Computed values

According to r²SCAN, Pt3Cu2 (P-3m1, #164) has a free-carrier plasma frequency of 7.19 eV, a root-mean-square Fermi velocity of 6.12 ×10⁵ m/s, a λ × ρ0 of 6.60 ×10⁻¹⁶ Ω m², a plasma frequency along the direction where it is lowest of 5.20 eV, a largest intraband plasma frequency of 8.01 eV and a figure of merit ρλ along the optimal transport axis of 5.63 ×10⁻¹⁶ Ω m². According to r2SCAN+SOC, Rb2PtAs2 (Cmcm) (remark: The undoped crystal's own electrons and holes change the coefficient by 10 μV/K or more up to 10¹⁹ per cm³ at 600 K and up to 10²⁰ at 900 K, and the second set's often at heavier doping and lower temperature too. Those values, of which some even have their sign reversed, hang on the gap, and on giving electrons and holes the same relaxation time. r2SCAN usually makes a gap too narrow) has a S_undoped(600 K) with DOS scattering of 99 μV K⁻¹ and a S_undoped(900 K) with DOS scattering of 107 μV K⁻¹.